Computed values

With r²SCAN, we obtain for Mg14ZrCu [P-6m2] a reflection dip wavelength λ_dip of 480 nm and a reflectance at the dip of 73 %.
Calculations on Sr2Pt4ZnAs3 [P-4m2] with r²SCAN yield a reflection dip wavelength λ_dip of 420 nm and a reflectance at the dip of 32 %.
Calculations on Mg4Pt2InAl [P-6m2] with r²SCAN yield a reflection dip wavelength λ_dip of 690 nm and a reflectance at the dip of 52 %.
With r²SCAN, we obtain for Sc3RuSi3 [C2/m] a reflection dip wavelength λ_dip of 700 nm and a reflectance at the dip of 42 %.